MnGaO2(BO3) in P21/c
functional: r²SCAN+U
total spin moment: 0.00 μB/formula unit

Mn2VSr3O9 in R-3m, no. 166
functional: r2SCAN meta-GGA
remark: another spin order may be lower
total spin moment: 6.99 μB/formula unit

NbIrGe in Pnma
functional: r2SCAN meta-GGA
total spin moment: 0.00 μB/formula unit

Zn3Se2S in Cc, no. 9
functional: r2SCAN meta-GGA
total spin moment: 0.00 μB/formula unit

PbEu2SnTe4 in P4/mmm
functional: r2SCAN meta-GGA
total spin moment: 0.00 μB/formula unit

Al7Mn2Ca3 in R-3m, no. 166
functional: DFT (PBE)
total spin moment: 0.00 μB/formula unit

TiV3B8 in P6/mmm
functional: r2SCAN meta-GGA
total spin moment: 0.00 μB/formula unit

FeMn2B2O6 in Pnnm, no. 58
functional: r2SCAN meta-GGA
total spin moment: 0.00 μB/formula unit

TlBiTeSe in R3m
functional: HSE06+D3
total spin moment: 0.00 μB/formula unit

YB2C in Pbam, no. 55
functional: r²SCAN+rVV10
total spin moment: 0.00 μB/formula unit

CuScS2 in P3m1
functional: HSE06 hybrid DFT
total spin moment: 0.00 μB/formula unit

PdTeO4 in Cmmm
functional: r2SCAN meta-GGA
total spin moment: 0.00 μB/formula unit

Ta2BiAg3Cs6Te12 in Fddd, no. 70
functional: r²SCAN+rVV10
total spin moment: 0.00 μB/formula unit

KTeF7 in Cmcm, no. 63
functional: r2SCAN meta-GGA
total spin moment: 0.00 μB/formula unit

SnCuO2 in Imma, no. 74
functional: DFT-LDA
total spin moment: 0.00 μB/formula unit

KBe4SbO7 in P63mc
functional: r2SCAN meta-GGA
total spin moment: 0.00 μB/formula unit

LiBO2 in R-3m
functional: r2SCAN meta-GGA
total spin moment: 0.00 μB/formula unit

Ag8Re in I4/mmm, no. 139
functional: r²SCAN+rVV10
remark: another spin order may be lower
total spin moment: 2.98 μB/formula unit

GaCo2Fe in Fm-3m, no. 225
functional: SCAN
total spin moment: 5.09 μB/formula unit

RuLaBa2O6 in R-3, no. 148
functional: DFT-LDA
remark: other calculations of this phase find no net moment
total spin moment: 2.94 μB/formula unit

Sn2HfSe4 in Pbam, no. 55
functional: r²SCAN+rVV10
total spin moment: 0.00 μB/formula unit

Ba3Ga3TaSi2O14 (BTGS) in P321, no. 150
functional: HSE06 hybrid DFT
total spin moment: 0.00 μB/formula unit

BAsH2 in P3m1, no. 156
functional: r2SCAN meta-GGA
total spin moment: 0.00 μB/formula unit

Au4MnY in P4/mmm, no. 123
functional: DFT-LDA
remark: other calculations of this phase find no net moment
total spin moment: 3.98 μB/formula unit